AuCu3-type LuPd3; r2SCAN meta-GGA; unit-cell volume (Z = 1) 66.40 Å³
orthorhombic Al5Si3 in Pmma; r2SCAN meta-GGA; unit cell volume 562.9 Å³; number of formula units Z 4; volume per atom 17.59 Å³
monoclinic Ba2SnTe3 in C2/c; HSE06 hybrid DFT; unit-cell volume 975.9 Å³; number of formula units Z 4; volume per atom 40.66 Å³
Y2Ag2Sn in P2/m; r2SCAN+D3(BJ)-ATM; cell volume V 116.8 Å³; number of atoms in the cell 5
tetragonal TaV4Mo5 in P4/mmm; DFT (PBEsol); volume of the conventional unit cell 144.9 Å³; number of atoms in the cell 10
hexagonal CaHCl in P63/mmc; DFT (PBE); conventional cell volume (6 atoms) 104.4 Å³; volume per atom 17.40 Å³
RbSnSe2S in P-1; r2SCAN+rVV10; unit cell volume (10 atoms) 300.8 Å³
monoclinic InGa2Al2Sb5 in Cm; DFT-LDA; volume of the unit cell 582.7 Å³; number of formula units Z 2
IrRhCu6 in P-6m2; DFT (PBEsol); cell volume 96.39 Å³; number of formula units Z 1; volume per atom 12.05 Å³
tetragonal TaVPd2 in P4mm; PET-OMat-S (machine-learned potential); unit cell volume 62.12 Å³; number of formula units Z 1
tetragonal MgGa2SnN4 in I-42m; r2SCAN+rVV10; volume of the conventional unit cell 200.2 Å³; number of formula units Z 2; volume per atom 12.51 Å³
trigonal Li2SiTe3 in P31m; DFT (PBEsol); unit-cell volume 334.8 Å³; number of atoms in the cell 12